1. MgCdZnO3 (P3m1): revPBE cell volume (6 atoms) 84.37 Å³, volume per atom 14.06 Å³
2. C₉H₅N₃ (P2₁/c): r2SCAN+rVV10 unit-cell volume 702.4 Å³, number of formula units Z 4, volume per atom 10.33 Å³
3. GeNb₇ (Pm-3): HSE unit-cell volume (Z = 1) 140.5 Å³
4. ordered Hf₀.₂₅Ti₀.₇₅Si (Pm): PET-MAD-S 1.6 (machine-learned potential) unit cell volume (16 atoms) 245.8 Å³